Computed values

With r2SCAN+D3(BJ), we obtain for ReMo3S6Se2 [P3m1, no. 156] a volume of the conventional unit cell (12 atoms) of 220.1 Å³.
Calculations on In2AgSc [Fm-3m, no. 225] with rSCAN yield a volume of the conventional unit cell of 339.6 Å³, a number of formula units Z of 4 and a volume per atom of 21.23 Å³.